formula, space group, method, colour CIELAB (L*), colour CIELAB (a*), colour CIELAB (b*), colour CIELAB (C*)
tetragonal Hf2Ni2Cu, No. 127, r²SCAN, 79, 0.00, 6, 6
tetragonal MoCrCo2, No. 123, r²SCAN, 83, 1, -1, 1
tetragonal Ca3Mg2, No. 127, r²SCAN, 92, -3, 10, 11
BaPdH4, Cmcm, r²SCAN, 66, -1, 23, 23
Mg5RhAu2In2, P4/mbm, r²SCAN, 89, -1, 4, 4
Ba2Pd5Ge4, Fmmm, r²SCAN, 72, -3, 6, 6
tetragonal Hf2TiPt, No. 123, r²SCAN, 81, 0.00, 11, 11
Pd4In3Sn, Im-3m, r²SCAN, 83, -2, 16, 16
tetragonal ordered Mg0.25Zn0.75Zr, No. 123, r²SCAN, 80, -1, 0.00, 1
ZrMnRuRh, F-43m, r²SCAN, 78, 3, -2, 3
Sr2IrSi, Amm2, r²SCAN, 75, 5, -2, 5
Sr2Pt4AuAs3, P-4m2, r²SCAN, 77, -5, 6, 8